Calculated properties

formula	symmetry	case	method	remark	result
barium palladium tin antimonide (Ba2Pd4SnSb3)	C222	-	r²SCAN	-	density of states within about 0.4 eV of the Fermi energy 0.499 states/eV per atom
Pd3AgAu	C2/m	-	r²SCAN	-	ρ × λ (worst axis) 13.2 ×10⁻¹⁶ Ω m²; spin polarization P of the electric current 16 %
Ba2TaAs3	Cmcm	-	r2SCAN+rVV10	-	stiffness matrix element C11 82.1 GPa; stiffness matrix element C12 32.8 GPa; stiffness matrix element C13 47.0 GPa; stiffness matrix element C22 104 GPa; stiffness matrix element C23 35.6 GPa; stiffness matrix element C33 62.2 GPa
thallium tin bromide (TlSnBr3)	R-3	on the lattice of TlSnCl3	rVV10	-	⟨dNN⟩ 2.959 Å; average distance from the Br site to its first coordination shell 2.908 Å
zinc nickel fluoride (Zn2NiF6)	C2/m	-	HSE	-	computed minimum direct band gap 5.95 eV
amorphous Sb18Te52Se30	-	-	r2SCAN+rVV10	a learned potential made the glass	constant-volume specific heat (harmonic approximation, 500 K) 0.221 kJ/(kg K); constant-volume specific heat (harmonic approximation, 600 K) 0.221 kJ/(kg K)
Ca4CuAu3 intermetallic	Pmm2	-	r²SCAN	-	number of 3d electrons per copper atom in filled states 9.9; EF-referenced center of mass of the occupied Cu 3d partial DOS -2.85 eV; number of 5d electrons per gold atom in filled states 9.8; EF-referenced center of mass of the occupied Au 5d partial DOS -4.93 eV
Y4ScZn5	P4/mmm	-	r²SCAN	-	absorptive part of the interband relative permittivity at 3 eV 13; absorptive part of the interband relative permittivity at 5 eV 4.7
ZrCuGeAs	P4/nmm	-	r²SCAN	metallic, and in good metals electrons carry most of the heat	electron thermal conductivity ke at 300 K (WF law) 42 W/(m K); bulk modulus divided by modulus of rigidity 1.94; longitudinal sound velocity 5.32 km/s; vt 2.94 km/s; mean acoustic wave velocity 3.28 km/s; θ_Debye 382 K; κ_min 0.96 W/(m K)
AgGa intermetallic	R-3m	-	r²SCAN	-	plasma frequency 8.04 eV; vF,rms 12.4 ×10⁵ m/s; ρλ 9.77 ×10⁻¹⁶ Ω m²; minimum plasma energy ħω_p 7.65 eV; maximum plasma energy ħω_p 8.22 eV; best-axis ρλ 9.38 ×10⁻¹⁶ Ω m²
Mg3Ir2PtIn3 intermetallic	P-62m	-	r²SCAN	-	stiffness matrix element C11 198 GPa; stiffness matrix element C12 101 GPa; stiffness matrix element C13 87.9 GPa; stiffness matrix element C33 135 GPa; stiffness matrix element C44 47.3 GPa
calcium indium phosphide (CaInP)	P3m1	-	HSE	-	computed band gap 0.83 eV
scandium aluminum silicide (ScAlSi)	Cmcm	-	r²SCAN	-	Sc 3d contribution to N(EF) in states per eV per Sc atom 0.49; Al 3p contribution to N(EF) in states per eV per Al atom 0.092; Si 3p contribution to N(EF) in states per eV per Si atom 0.20
potassium thallium ruthenium chloride (KTlRuCl6)	C2	-	r2SCAN+rVV10	-	magnitude of the Ru spin magnetic moment with spin-orbit coupling 1.27 μB
CuAg3Zn12 intermetallic	P4/mmm	-	r²SCAN	-	absorptive part of the interband relative permittivity at 0.5 eV 38; absorptive part of the interband relative permittivity at 0.75 eV 11; absorptive part of the interband relative permittivity at 1 eV 29; absorptive part of the interband relative permittivity at 1.25 eV 35; absorptive part of the interband relative permittivity at 1.5 eV 30; absorptive part of the interband relative permittivity at 2 eV 20
Mn2Co2Al7 intermetallic	C2/m	-	r²SCAN	-	density of states within about 0.4 eV of the Fermi energy 0.377 states/eV per atom; spin polarisation near the Fermi level -21.70 %; highest spin magnetic moment among all atomic sites 2.639 μB